When Mo2RhPd in P4/mmm is calculated with r²SCAN, the Mo 4d orbital occupancy per atom is 5.1, the normalized first moment of the occupied Mo 4d projected density of states about EF is -2.82 eV, the Rh 4d orbital occupancy per atom is 8.1, the normalized first moment of the occupied Rh 4d projected density of states about EF is -3.43 eV, the Pd 4d orbital occupancy per atom is 9.1 and the normalized first moment of the occupied Pd 4d projected density of states about EF is -3.90 eV. We ran r²SCAN on RhAu2Zn3 in P4/mmm and found that its crystallographic density Dx is 12.93 g/cc, its average nearest-neighbour interatomic distance is 2.658 Å, its length of lattice vector a is 3.032 Å, its lattice parameter c is 9.680 Å and its mean distance d_avg of the 14 nearest atoms from the Au site is 2.898 Å. We ran r²SCAN on K4SeS5 in Cm and found that its lowest zone-center optical phonon frequency (negative if imaginary) is 64.24 cm⁻¹, its direction-averaged optical dielectric constant is 4.003 and its n∞ (orientational average) is 2.001. We ran r²SCAN+rVV10 on Cs4AuI2Br in P2/m and found that its distance to the convex hull is 63 meV/atom, its atomisation energy per atom is 2.85 eV atom⁻¹, its crystallographic density Dx is 4.31 g/cc and its DFT+SOC formation energy is -1.410 eV atom⁻¹. We ran the study of a defect (r²SCAN+rVV10, along one configuration coordinate) on Sb on Se's site in Mg2Cd2TeSe3 in C2 and found that its defect emission linewidth (FWHM) at room temperature is 0.34 eV and its Huang-Rhys factor of the defect is 16.6. We ran HSE06+BSE on ZnLuAlSe4 in I-4 (remark: doubtful) and found that its lowest direct exciton binding energy is 0.353 eV and its energy of the lowest optically active exciton is 3.413 eV. When Ti4NbTe8 in C2/m is calculated with r²SCAN+rVV10, the compression modulus is 52 GPa. When Ba2Pd6GeBi in C2/m is calculated with r²SCAN, the DOS(EF) is 0.42 per eV per atom. We ran r²SCAN on interfacial phosphorus impurity on germanium lattice sites, NiGe(212) on Ge(001) (1.55×10¹⁴/cm²) (remark: the contact is strongly strained; an idealized interface; this method failed its lab check) and found that its energy difference ΔE for Ge-site substitution in bulk-like Ge, measured from the main interface site is 1.24 eV, its ΔE (substituting for Ge in Ge atomic layer 7, with respect to the main interfacial site) is 1.05 eV, its energy at the substitutional site in the third Ge atomic layer relative to the main interface site is 0.53 eV, its energy of the substitutional solute in the first atomic layer on the Ge side, relative to the primary interface site is 0.16 eV, its E_rel (Ge site, NiGe atomic layer 2, main interface site = 0) is 0.00 eV and its energy of the impurity replacing Ge in the third atomic layer of NiGe with respect to the main interface site is 0.21 eV. When Zr3GeO8 in P-43m is calculated with PET-OMat-S+D3(BJ) (machine-learned potential), the compression modulus is 223 GPa. When RuB in P-6m2 (+2% biaxial strain in the (10-10) plane, other dimensions held) is calculated with SG4, the lowest zone-center optical phonon frequency (negative if imaginary) is 516.2 cm⁻¹. When Ba4GaSbO8 in Cmmm is calculated with HSE06, the theoretical minimum vertical gap between the valence and conduction bands is 4.34 eV, the theoretical Eg (with SOC) is 4.34 eV and the theoretical minimum direct band gap with spin-orbit coupling is 4.34 eV.